Computed values

Task: estimate the HSE06 hybrid DFT result for Ta vacancy in TaVO5 (P21/c) (site 4e at 0.44 0.75 0.8) (remark: further charges may be stable).
Answer: transition level (3+/−) above E_v 1.46 eV, transition level (3+/−) below E_c 2.14 eV, transition level (−/5−) above E_v 2.47 eV and transition level (−/5−) below E_c 1.14 eV

Task: estimate the HSE06 hybrid DFT result for trigonal Li2V2SeS3 (No. 156).
Answer: theoretical band gap 0.65 eV

Task: estimate the r2SCAN with HSE06 band edges result for Ba on Si (001).
Answer: electron Schottky barrier 0.0707 eV and hole Schottky barrier 1.05 eV

Q: What does r2SCAN meta-GGA give for trigonal BaRhV2O8 (No. 147)?
A: The mean atomic spin moment of rhodium including its induced spin density is 1 Bohr magnetons.

Q: What does r2SCAN meta-GGA give for cubic ScMgNiRu (No. 216)?
A: The absorptive part of the interband relative permittivity at 0.5 eV is 80, the absorptive part of the interband relative permittivity at 0.75 eV is 30, the absorptive part of the interband relative permittivity at 1 eV is 30, the absorptive part of the interband relative permittivity at 1.25 eV is 27, the absorptive part of the interband relative permittivity at 1.5 eV is 19 and the absorptive part of the interband relative permittivity at 2 eV is 13.

Q: What does r2SCAN meta-GGA give for orthorhombic YbPtIn4 (No. 63)?
A: The avg. Bader vol. (Yb) is 18.3 Å^3, the avg. Bader vol. (Pt) is 25.4 Å^3 and the avg. Bader vol. (In) is 23.9 Å^3.

Q: What does r2SCAN meta-GGA give for ZrTi4N (C2/c)?
A: The density is 5.14 g cm⁻³, the energy relative to the most stable decomposition products is 54 meV per atom, the E_coh per atom is 5.55 eV/atom and the N(E_F) is 0.60 per eV per atom.

Q: What does r2SCAN meta-GGA give for tetragonal Mg3AgIn12 (No. 123)?
A: The number of electrons in occupied 4d states per Ag atom is 9.8, the band center ε_4d − E_F of occupied Ag states is -4.93 eV, the number of electrons in occupied 5s states per In atom is 1.3, the band center ε_5s − E_F of occupied In states is -4.91 eV, the number of electrons in occupied 5p states per In atom is 2.1 and the band center ε_5p − E_F of occupied In states is -3.49 eV.

Q: What does r2SCAN+rVV10 give for triclinic Ge4Se3S (No. 2) (at 600 K)?
A: The median group velocity v_g of the heat carriers in the direction of maximum thermal conductivity is 1.6 km s⁻¹ and the median heat-carrier lifetime in the most thermally conductive direction is 7.4 ps.

Q: What does EAM (force field) give for Co3PtCu4 (P2/m) (-1.6% biaxial strain in the (001) plane)?
A: The strain energy per atom is 2.694 meV per atom and the average in-plane stress (σ_xx + σ_yy)/2 (tensile > 0) is -2.411 GPa.

Q: What does DFT (PBEsol) give for tetragonal SrFeCoP2 (No. 119)?
A: The theoretical band gap is 0.00 eV.

Q: What does DFT (PBEsol) give for CsRbCaH4 (I4mm) (remark: without LO-TO splitting)?
A: The ω_max(Γ) is 1116 cm^-1.

Q: What does DFT (PBEsol) give for orthorhombic lead metaborate (No. 66)?
A: The lowest zone-centre optic mode frequency (negative when imaginary) is -33.86 cm^-1, the onset energy of strong light absorption (abs. coeff. 10/μm) is 3.289 eV, the reflectivity at 589 nm is 13.44 %, the refractive index n (λ = 589 nm) is 2.158, the extinction coefficient k at 589 nm is 0.000 and the refractive index n (λ = 193 nm) is 2.146.

Q: What does r2SCAN meta-GGA give for rhombohedral ZnAl4As4Se (No. 160)?
A: The elastic shear modulus is 41.7 GPa, the Young's modulus is 105 GPa, the Poisson ratio is 0.26, the density is 4.01 g cm⁻³, the bulk modulus B is 73.2 GPa and the universal anisotropy factor A_U is 0.56.

Q: What does HSE06 hybrid DFT give for Li2MnF6 (P-3m1)?
A: The theoretical band gap is 5.13 eV.

Task: estimate the r2SCAN meta-GGA result for triclinic ScSeS (No. 2).
Answer: ε_∞ 9.53, frequency of the lowest Γ-point optical mode 87 cm^-1 and highest Γ-point phonon frequency including LO–TO splitting 358 cm^-1

Task: estimate the r2SCAN+rVV10 with HSE06 band edges result for PtSe2 on PdSe2.
Answer: CBO (PtSe2 − PdSe2) -0.364 eV

Q: What does r2SCAN meta-GGA give for hexagonal BaZn(BO3)F (No. 174)?
A: The minimum boron–oxygen bond distance d_min is 1.38 Å, the minimum zinc–oxygen bond distance d_min is 1.95 Å, the minimum zinc–fluorine bond distance d_min is 2.15 Å and the minimum barium–oxygen bond distance d_min is 2.79 Å.

Q: What does r2SCAN meta-GGA give for hexagonal Nb2SiC (No. 194)?
A: The reflectance at 450 nm is 49 %, the reflectance at 550 nm is 55 %, the reflectance at 633 nm is 62 % and the reflectance at 650 nm is 61 %.

Task: estimate the HSE06 hybrid DFT result for cubic KBaSb (No. 216).
Answer: m_e* 0.23 mₑ

Task: estimate the phonons alone in r2SCAN, at 300 K result for orthorhombic Y4GaSe3 (No. 63) (spin-orbit: if heavy).
Answer: resistivity due to phonon scattering at 300 K, calculated with the r2SCAN functional and any correction for spin-orbit interaction 56.24 μΩ-cm and r2SCAN electron mean free path at 300 K, including any spin-orbit correction 3.7 nm

Task: estimate the r2SCAN + SOC result for hexagonal Cs2TeF6 (No. 186).
Answer: E_g (r2SCAN+SOC) 4.66 eV

Task: estimate the r2SCAN meta-GGA result for Zn substituting for Al or Ga at the Al0.5Ga0.5As/GaAs(001) interface (1.56×10¹⁴ per cm²).
Answer: ΔE_seg (GaAs bulk → interface) 0.03 eV, ΔE_seg (Al0.5Ga0.5As bulk → interface) -0.12 eV and ΔE for solute transfer (bulk GaAs → bulk Al0.5Ga0.5As) 0.15 eV

Task: estimate the r2SCAN meta-GGA result for tetragonal Lu4AsS3 (No. 139).
Answer: Fermi-level DOS projected onto Lu 5d orbitals (per eV per Lu atom) 0.58, Fermi-level DOS projected onto Lu 4f orbitals (per eV per Lu atom) 0.002, Fermi-level DOS projected onto As 4s orbitals (per eV per As atom) 0.006, Fermi-level DOS projected onto As 4p orbitals (per eV per As atom) 0.093 and Fermi-level DOS projected onto S 3p orbitals (per eV per S atom) 0.064